Simulation summary

Within SOGGA, Ca3Se2Te in P-3m1 is found to have a Debye temperature from elastic constants of 301.6 K.